* trigonal In2GaAs3 (P3m1): DFT (LDA) volume of the unit cell (6 atoms) 155.0 Å³
* tetragonal Ti5Ru2O2 (I4/mmm): DFT (r2SCAN) volume of the unit cell 225.7 Å³, number of atoms in the cell 18
* trigonal MnNbP2 (P-3m1): DFT-PBE volume of the unit cell (4 atoms) 57.79 Å³, volume per atom 14.45 Å³
* monoclinic K2CuHCl6 (P2_1/c): r2SCAN+rVV10 volume of the unit cell (Z = 2) 485.6 Å³
* orthorhombic Cs2Ag2TiSe4 (C222): MACE-MPA-0 (machine-learned potential) volume of the unit cell (18 atoms) 580.4 Å³
* hexagonal WSi2 (P6222): DFT (r2SCAN) volume of the unit cell (Z = 3) 120.0 Å³
* hexagonal diamond elemental silicon (P6_3/mmc): GFN1-xTB (tight binding) volume of the unit cell (4 atoms) 88.10 Å³
* La2YSc3O9 (P4/mmm): MACE-MPA-0 (machine-learned potential) volume of the unit cell (Z = 1) 199.9 Å³
* triclinic In2SiO5 (P-1): DFT (r2SCAN) volume of the unit cell (Z = 4) 392.6 Å³, volume per atom 12.27 Å³
* tetragonal silver metaborate (I-42d): MACE-MPA-0 (machine-learned potential) volume of the unit cell 152.5 Å³, number of atoms in the cell 16
* cubic Sr2CrPbO6 (Fm-3m): SevenNet-0 (machine-learned potential) volume of the unit cell (Z = 4) 545.1 Å³, volume per atom 13.63 Å³
* orthorhombic TlCuZnI4 (I222): DFT (r2SCAN) volume of the unit cell 515.9 Å³, number of atoms in the cell 14
* tetragonal CaFe5O8 (I-4m2): r2SCAN+U volume of the unit cell 324.8 Å³, number of atoms in the cell 28
* tetragonal Sr2TiVO6 (P4/mmm): r2SCAN+U volume of the unit cell (Z = 1) 116.8 Å³
* rhombohedral Cs3Ag3Sb2 (R-3m): PET-OMat-S (machine-learned potential) volume of the unit cell (hexagonal axes) 944.6 Å³, number of formula units Z 3
* rhombohedral lithium hydrogen fluoride (R-3m): DFT (r2SCAN) volume of the unit cell (hexagonal axes) 99.36 Å³, number of atoms in the cell 12, volume per atom 8.280 Å³